We ran r²SCAN on monoclinic La5Si2BO13 (Pm, #6) and found that its ΔE_hull is 5 meV per atom, its E_coh is 6.97 eV atom⁻¹ and its density ρ is 5.63 g/cm^3.
When a tetragonal pentatungsten trisilicide(001) slab is calculated with r2SCAN+rVV10, the E_surf is 2.77 J/m2.